Ti2YGe2 (No. 139) | GGA-PBEsol | unit cell volume (Z = 2) 186.1 Å³
RuNiLaSi2 (No. 119) | r²SCAN | unit cell volume 170.6 Å³ | number of formula units Z 2
marcasite FeS2 (Pnnm) | DFT-LDA | volume of the conventional unit cell (Z = 2) 76.80 Å³
SnMn2CaS6 (No. 12) | r²SCAN | cell volume 450.6 Å³ | number of formula units Z 2 | volume per atom 22.53 Å³